crystal; symmetry; case; functional; remark; result
KNa₂P₃O₉; P1̄; Naᵢ center; r2SCAN with HSE06 band edges; -; "number of unpaired electrons in the +1 charge state 0.00; number of unpaired electrons in the 0 charge state 1"
Ge₃Sb₂O₉; P6₃/m; Vac_{O} center, 6h position, fractional coordinates 0.26, 0.19, 0.25; r2SCAN+rVV10 with HSE06 band edges; From another starting structure this defect rearranged the whole cell, so a lower form exists, its energies are upper limits, and its levels may be wrong; "number of unpaired electrons in the 0 charge state 0.00; number of unpaired electrons in the -1 charge state 1; number of unpaired electrons in the -2 charge state 0.00"